Calculated properties

orthorhombic La4C2Cl5 (Immm, #71) by r2SCAN+rVV10 -> imaginary part of the interband dielectric function at 0.5 eV 6.4, imaginary part of the interband dielectric function at 0.75 eV 0.90, imaginary part of the interband dielectric function at 1 eV 1.7, imaginary part of the interband dielectric function at 1.25 eV 2.6, imaginary part of the interband dielectric function at 1.5 eV 1.8, imaginary part of the interband dielectric function at 2 eV 2.9
tetragonal CuNb4Si (P4/mcc, #124) by DFT (r2SCAN) -> imaginary part of the interband dielectric function at 0.5 eV 80, imaginary part of the interband dielectric function at 0.75 eV 54, imaginary part of the interband dielectric function at 1 eV 46, imaginary part of the interband dielectric function at 1.25 eV 36, imaginary part of the interband dielectric function at 1.5 eV 32, imaginary part of the interband dielectric function at 2 eV 32
Sr3Pd2Ag9 (Immm) by DFT (r2SCAN) -> imaginary part of the interband dielectric function at 3 eV 6.6, imaginary part of the interband dielectric function at 5 eV 3.4
orthorhombic Zn6Pd5Rh (Cmmm, #65) by DFT (r2SCAN) -> imaginary part of the interband dielectric function at 3 eV 9.8, imaginary part of the interband dielectric function at 5 eV 7.4
Hf2Pt3 (I4/mmm) by DFT (r2SCAN) -> imaginary part of the interband dielectric function at 0.5 eV 32, imaginary part of the interband dielectric function at 0.75 eV 22, imaginary part of the interband dielectric function at 1 eV 17, imaginary part of the interband dielectric function at 1.25 eV 22, imaginary part of the interband dielectric function at 1.5 eV 12, imaginary part of the interband dielectric function at 2 eV 6.4
tetragonal Ru4BaGe4 (I4/m, #87) by DFT (r2SCAN) -> imaginary part of the interband dielectric function at 3 eV 16, imaginary part of the interband dielectric function at 5 eV 8.2
orthorhombic PdY2 (Pnma, #62) by DFT (r2SCAN) -> imaginary part of the interband dielectric function at 0.5 eV 63, imaginary part of the interband dielectric function at 0.75 eV 34, imaginary part of the interband dielectric function at 1 eV 19, imaginary part of the interband dielectric function at 1.25 eV 18, imaginary part of the interband dielectric function at 1.5 eV 20, imaginary part of the interband dielectric function at 2 eV 16
cubic Co2ZrSc (Fm-3m, #225) by DFT (r2SCAN) -> imaginary part of the interband dielectric function at 0.5 eV 25, imaginary part of the interband dielectric function at 0.75 eV 11, imaginary part of the interband dielectric function at 1 eV 5.9, imaginary part of the interband dielectric function at 1.25 eV 9.5, imaginary part of the interband dielectric function at 1.5 eV 14, imaginary part of the interband dielectric function at 2 eV 16
tetragonal Ir2NbTiCa (I-4m2, #119) by DFT (r2SCAN) -> imaginary part of the interband dielectric function at 0.5 eV 56, imaginary part of the interband dielectric function at 0.75 eV 38, imaginary part of the interband dielectric function at 1 eV 25, imaginary part of the interband dielectric function at 1.25 eV 14, imaginary part of the interband dielectric function at 1.5 eV 14, imaginary part of the interband dielectric function at 2 eV 14
monoclinic Ru2MgLa6 (C2/m, #12) by DFT (r2SCAN) -> imaginary part of the interband dielectric function at 3 eV 14, imaginary part of the interband dielectric function at 5 eV 5.9
GaNbS2 (P-6m2) by DFT (r2SCAN) -> imaginary part of the interband dielectric function at 3 eV 9.5, imaginary part of the interband dielectric function at 5 eV 15
orthorhombic SbSe2 (Cmcm, #63) by r2SCAN+rVV10 -> imaginary part of the interband dielectric function at 3 eV 21, imaginary part of the interband dielectric function at 5 eV 4.7